First-principles data

r²SCAN gives La3Co2Ga2 in Immm, no. 71 a volume of 24.1 Å³ per atom.
r2SCAN+U predicts that Ca2MnFeO5 in Pnma has an energy above hull of 6 meV/atom and a density of 4.07 g/cm³.
r²SCAN predicts that half-Heusler MnPdSb has an elastic constant (C11) of 128 GPa, an elastic constant (C12) of 90.0 GPa and an elastic constant (C44) of 39.3 GPa.
r²SCAN gives IrZnSn4 in C2/m, no. 12 a colour CIELAB (L*) of 83, a colour CIELAB (a*) of 1, a colour CIELAB (b*) of -1 and a colour CIELAB (C*) of 1.
HSE06 + SOC predicts that the junction between InAsP (87.5% P) and InGaAs (37.5% In) grown on InP(001) has an electron barrier from the first layer into the second of -0.236 eV, a hole barrier from the first layer into the second of -0.396 eV, a calculated first layer's gap of 1.234 eV and a calculated second layer's gap of 0.602 eV.
r2SCAN + SOC gives holes in the valence band of HfZr2Ni3PdAs4 in Pm, no. 6 (remark: The undoped crystal's own electrons and holes change the coefficient by 10 μV/K or more up to 10²¹ per cm³ at 300 K, up to 10²¹ at 600 K and up to 10²¹ at 900 K, and the second set's often at heavier doping and lower temperature too. Those values, of which some even have their sign reversed, hang on the overlap, and on giving electrons and holes the same relaxation time. r2SCAN can close a real gap. HSE06 gives these bands no gap) a Seebeck coefficient at 300 K (doping 1e+18 per cm³) of -1 μV/K, a Seebeck coefficient at 300 K (doping 1e+19 per cm³) of -1 μV/K, a Seebeck coefficient at 300 K (doping 1e+20 per cm³) of 2 μV/K and a Seebeck coefficient at 300 K (doping 1e+21 per cm³) of 17 μV/K.
r2SCAN+SOC gives BaNiPF in P4/nmm, no. 129 (+1.6% (001) biaxial strain) a volume of 19.0 Å³ per atom.
HSE06 predicts that a vacant Ba site in Ba3SrZn2W2O12 in R3m, no. 160 (site 3a: 0 0 0.25) has a transition level above valence band (+2/-2) of 1.14 eV and a transition level below conduction band (+2/-2) of 3.35 eV.